Compound & Symmetry & Functional & Result \\
\hline
Ca₂MnTcN₄ & Pmmn & r²SCAN & distance to the convex hull 29 meV/atom; E_coh 4.89 eV per atom; theoretical density 4.28 g/cc \\
C₇H₂AgI₃O₂ & P2₁/c & r2SCAN+rVV10 & distance to the convex hull 350 meV/atom; E_coh 4.83 eV per atom; theoretical density 3.89 g/cc; formation energy E_f calculated with spin–orbit coupling (SOC) -0.034 eV per atom \\
Fe-langasite Ba₃Fe₃TaSi₂O₁₄ & - & r2SCAN+U & distance to the convex hull 0.0 meV/atom; theoretical density 5.16 g/cc; formation energy E_f calculated with spin–orbit coupling (SOC) -2.819 eV per atom \\
Lu₃CuO₆ & P-1 & r²SCAN & distance to the convex hull 25 meV/atom; E_coh 6.44 eV per atom; theoretical density 9.33 g/cc \\
Na₂GaPuBr₆ & R3 & r2SCAN+U & distance to the convex hull 51 meV/atom; theoretical density 4.23 g/cc \\
Ca₅As₄P₄ & C2/m & r²SCAN & distance to the convex hull 0.0 meV/atom; E_coh 3.77 eV per atom; theoretical density 3.34 g/cc \\
C₁₃H₁₇NO₂Se & P-1 & r2SCAN+rVV10 & distance to the convex hull 154 meV/atom; E_coh 4.68 eV per atom; theoretical density 1.54 g/cc \\
Na2InGaBr4 & P2/m & r2SCAN+rVV10 & distance to the convex hull 90 meV/atom; E_coh 2.90 eV per atom; theoretical density 3.91 g/cc \\